formula; symmetry; method; result
Os; P63/mmc; DFT (PBEsol); volume of the unit cell (2 atoms) 27.82 Å³
HfZr5C6; No. 191; HISS+SOC; "volume of the unit cell (Z = 1) 159.3 Å³; volume per atom 13.27 Å³"
PdAl2S4; No. 14; r²SCAN+rVV10; volume of the unit cell (Z = 2) 292.6 Å³
Rb2SrSnPbSe4; No. 8; DFT (PBEsol); "volume of the unit cell (Z = 2) 592.3 Å³; volume per atom 32.91 Å³"
HfGa; No. 141; r2SCAN meta-GGA; volume of the unit cell (Z = 8) 294.7 Å³
BaSrHf2O6; No. 65; DFT (PBE); "volume of the unit cell 289.5 Å³; number of formula units Z 2"
MAX-phase Hf2SnN; -; r2SCAN meta-GGA; volume of the unit cell (8 atoms) 132.9 Å³
tetragonal zircon BiVO4; No. 141; r2SCAN meta-GGA; volume of the unit cell (24 atoms) 343.9 Å³